Calculations on MnK$_{2}$I$_{6}$ (Fm$\bar{3}$m) with PET-OMat-S (machine-learned potential) yield a volume of the unit cell (36 atoms) of 1460 Å³.
Calculations on Au$_{2}$Ba (P6/mmm) with DFT-r2SCAN yield a cell volume (3 atoms) of 85.14 Å³.
With DFT-r2SCAN, we obtain for NiSc (Pm$\bar{3}$m) a volume of the conventional unit cell of 31.24 Å³, a number of atoms in the cell of 2 and a volume per atom of 15.62 Å³.
Calculations on rocksalt HfC (Fm$\bar{3}$m) with DFT (LDA) yield a unit cell volume of 95.60 Å³, a number of atoms in the cell of 8 and a volume per atom of 11.95 Å³.
Calculations on Th$_{2}$GdSb$_{3}$ (P6$_{3}$/mmc) with r2SCAN+rVV10 yield a volume of the unit cell of 381.4 Å³ and a number of atoms in the cell of 12.
With DFT-PBEsol, we obtain for Al$_{2}$CS (R3m) a cell volume (hexagonal axes, 12 atoms) of 184.5 Å³.
Calculations on rock-salt BaO (Fm-3m) with DFT-r2SCAN yield a cell volume (Z = 4) of 170.4 Å³.
Calculations on PdNiO$_{4}$ (P2/m) with r2SCAN+rVV10 yield a volume of the conventional unit cell of 62.40 Å³, a number of formula units Z of 1 and a volume per atom of 10.40 Å³.
With r2SCAN+U, we obtain for LiCoO2 (Fd-3m) a unit-cell volume of 506.9 Å³ and a number of formula units Z of 16.
Calculations on CHP$_{5}$O$_{3}$ (Cc) with rVV10 yield a volume of the conventional unit cell (Z = 4) of 590.2 Å³.
Calculations on CuTaTi (P4/nmm) with PET-OMat-S (machine-learned potential) yield a cell volume V of 94.40 Å³ and a number of formula units Z of 2.
With DFT-r2SCAN, we obtain for GaMn$_{7}$N (P4mm) a volume of the conventional unit cell of 121.5 Å³, a number of atoms in the cell of 9 and a volume per atom of 13.50 Å³.